First-principles data

As measured, GaN (F-43m) has a band gap of 3.23 eV (cubic, 300 K). hybrid DFT (HSE06) predicts that zinc-blende GaN [F-43m] has a calculated band gap E_g of 3.05 eV.
hybrid DFT (HSE06) predicts that Ba2 Mo1 O6 Zn1 [Fm-3m] has a calculated band gap E_g of 3.62 eV.
DFT (r2SCAN) predicts that rhombohedral potassium metaniobate [R3m] has a calculated band gap E_g of 2.74 eV.
r²SCAN+rVV10 predicts that nickel(II) stannate (NiSnO3) [R-3] has a calculated band gap E_g of 1.89 eV.